DFT results

[r2SCAN+rVV10] a-As–Te–Se (22 at.% As, 17 at.% Te and 61 at.% Se) (remark: a learned potential made the glass): vibrational entropy at 300 K = 5.35 k_B per atom, zero-point energy = 23.5 meV/atom
[r2SCAN+rVV10] a-SiBC (atomic ratio Si:B:C = 62:30:8, 2.505 g/cc) (remark: a learned potential made the glass): vibrational entropy at 300 K = 1.94 k_B per atom, zero-point energy = 78.4 meV/atom
[PET-OMAD-S (machine-learned potential)] Be2SeTe (I-42d): lowest optical phonon at the zone centre (negative if imaginary) = 104.3 cm⁻¹, mean linear thermal expansion coefficient at 300 K = 7.527 10⁻⁶/K, mean Grüneisen parameter at 300 K = 0.879, heat capacity at constant pressure at 300 K = 81.40 J/(mol K), entropy at 298.15 K = 98.20 J/(mol K)
[DFT-r2SCAN] SrCa3Zn2 (P4mm): energy above hull = 19 meV/atom, cohesive energy = 1.98 eV/atom, states at Fermi level = 0.77 per eV per atom, unenhanced Sommerfeld coefficient = 10.80 mJ/(mol K²), density = 2.94 g/cm³
[DFT-r2SCAN] Ta3Mo2Ir (Cmmm): energy above hull = 0.0 meV/atom, cohesive energy = 7.46 eV/atom, states at Fermi level = 0.36 per eV per atom, unenhanced Sommerfeld coefficient = 5.10 mJ/(mol K²), density = 15.63 g/cm³, formation energy with spin-orbit coupling = -0.430 eV/atom
[DFT-r2SCAN] Y2Mo3Ge4 (P21/c): energy above hull = 12 meV/atom, cohesive energy = 5.07 eV/atom, states at Fermi level = 0.35 per eV per atom, unenhanced Sommerfeld coefficient = 7.47 mJ/(mol K²), density = 7.88 g/cm³
[DFT-r2SCAN] Ba2EuNbO6 (C2/c): isochoric heat capacity (50 K) = 58 J/(mol K), isochoric heat capacity (100 K) = 119 J/(mol K), isochoric heat capacity (200 K) = 183 J/(mol K), isochoric heat capacity (298 K) = 212 J/(mol K), isochoric heat capacity (600 K) = 238 J/(mol K), isochoric heat capacity (1000 K) = 245 J/(mol K)
[PBEsol+DMFT] V2MoSe6 (P-6m2), uniaxial [11-20] strain of +2%: electronic heat capacity coefficient γ = 31.311 mJ/(mol K²)
[DFT-r2SCAN] HfZr2NbZn8 (R3m): energy above hull = 13 meV/atom, cohesive energy = 3.30 eV/atom, states at Fermi level = 0.41 per eV per atom, unenhanced Sommerfeld coefficient = 11.6 mJ/(mol K²), density = 8.46 g/cm³, formation energy with spin-orbit coupling = -0.304 eV/atom
[PBEsol+DMFT] RuNbO4 (P-421m): electronic heat capacity coefficient γ = 12.846 mJ/(mol K²)
[DFT-r2SCAN] La2Zn15Al2 (R-3m): energy above hull = 15 meV/atom, cohesive energy = 2.26 eV/atom, states at Fermi level = 0.20 per eV per atom, unenhanced Sommerfeld coefficient = 8.7 mJ/(mol K²), density = 6.99 g/cm³
[DFT-r2SCAN] SrAgZn2Ge (Imm2): energy above hull = 67 meV/atom, cohesive energy = 2.63 eV/atom, states at Fermi level = 0.32 per eV per atom, unenhanced Sommerfeld coefficient = 3.80 mJ/(mol K²), density = 6.40 g/cm³
[DFT-r2SCAN] Ba2PdAuAl6 (R-3m): energy above hull = 40 meV/atom, cohesive energy = 3.82 eV/atom, states at Fermi level = 0.24 per eV per atom, unenhanced Sommerfeld coefficient = 5.6 mJ/(mol K²), density = 5.29 g/cm³, formation energy with spin-orbit coupling = -0.512 eV/atom
[DFT-r2SCAN] La2Ir3Pd2B4 (Fmmm): energy above hull = 99 meV/atom, cohesive energy = 6.33 eV/atom, states at Fermi level = 0.40 per eV per atom, unenhanced Sommerfeld coefficient = 10.3 mJ/(mol K²), density = 11.4 g/cm³, formation energy with spin-orbit coupling = -0.672 eV/atom
[DFT-r2SCAN] Ta3WB4 (Amm2): energy above hull = 1 meV/atom, cohesive energy = 7.84 eV/atom, states at Fermi level = 0.27 per eV per atom, unenhanced Sommerfeld coefficient = 5.12 mJ/(mol K²), density = 14.55 g/cm³, formation energy with spin-orbit coupling = -0.763 eV/atom
[PET-OMAD-S (machine-learned potential)] chalcopyrite MgSnAs2: lowest optical phonon at the zone centre (negative if imaginary) = 56.45 cm⁻¹, mean linear thermal expansion coefficient at 300 K = 3.155 10⁻⁶/K, mean Grüneisen parameter at 300 K = 0.329, heat capacity at constant pressure at 300 K = 93.52 J/(mol K), entropy at 298.15 K = 143.64 J/(mol K)